Calculated properties

## FeRh2O6 [P-31m]
r²SCAN+U results
⟨ε2^inter⟩ (800–2500 nm): 12

## Hf2Fe3Ir [R-3m]
r2SCAN results
⟨ε2^inter⟩ (800–2500 nm): 36

## Pd2HfSb [P63/mmc]
r2SCAN results
⟨ε2^inter⟩ (800–2500 nm): 19

## Sc6Ge2Se3S [C2/m]
r2SCAN results
⟨ε2^inter⟩ (800–2500 nm): 7.6

## PdAu3Al [C2/m]
r2SCAN results
⟨ε2^inter⟩ (800–2500 nm): 52

## monoclinic cobalt monogermanide
r2SCAN results
⟨ε2^inter⟩ (800–2500 nm): 21

## YAuAl2 [Cmcm]
r2SCAN results
⟨ε2^inter⟩ (800–2500 nm): 23

## Mg2RhAl4Ge2 [I4/mmm]
r2SCAN results
⟨ε2^inter⟩ (800–2500 nm): 13

## Sc3RhSi3 [C2/m]
r2SCAN results
⟨ε2^inter⟩ (800–2500 nm): 31

## Hf2Pd3CuAl2 [P3m1]
r2SCAN results
⟨ε2^inter⟩ (800–2500 nm): 26

## HfRhZn2 [Pmmn]
r2SCAN results
⟨ε2^inter⟩ (800–2500 nm): 18

## La2Ni4GaP3 [P-4m2]
r2SCAN results
⟨ε2^inter⟩ (800–2500 nm): 23